compound  symmetry  case  functional  result
CsLi₂AlO₃  Ama2, orthorhombic  -  r2SCAN  magnetic moment per atom 0.00 Bohr magnetons per atom
lithium hexafluoroplumbate(IV) (Li₂PbF₆)  P3̄1m, trigonal  -  r2SCAN  electron band mass 0.93 mₑ
TaPd₂  Immm, orthorhombic  -2.25% uniaxial strain along [001], other dimensions held  PBEsol  softest optical mode frequency at q = 0 (negative if unstable) 124.3 1/cm
Ba₂SrSi₆O₁₂N₂  P3̄, trigonal  at 300 K  r2SCAN  lattice thermal conductivity κL in the a direction 3.3 W/(m·K); b-axis lattice thermal conductivity 3.3 W/(m·K); lattice thermal conductivity κl in the c direction 1.9 W/(m·K)
KCu₂Mg₂V₃O₁₂  C2/c, monoclinic  -  r²SCAN+U  Mg quadrupolar coupling magnitude 5.76 MHz; highest Mg NQR frequency 1.71 MHz
Bi₂ScCrO₆  P2₁/c, monoclinic  -  HSE06  electronic dielectric constant 6.07; real part of the refractive index 2.46; birefringence 0.044; below-gap reflectance 0.179; electronic polarizability 18.5 Å³ per formula unit
praseodymium monoarsenide (PrAs)  P4/mmm, tetragonal  -  r²SCAN+rVV10  real part ε1 of the complex permittivity for 633 nm light 8.0; imaginary part of the relative permittivity at 633 nm 13
FeCoAl₂  I4/mmm, tetragonal  -  r2SCAN  ⟨ε2^inter⟩ (800–2500 nm) 24